{"formula": "Li2LaNi", "sg": "Cmcm", "xc": "PBEsol+DMFT", "electronic heat capacity coefficient γ [mJ/(mol K²)]": 7.172}
{"formula": "YCo2Ge2", "sg": "I4/mmm", "xc": "PBEsol+DMFT", "electronic heat capacity coefficient γ [mJ/(mol K²)]": 9.415}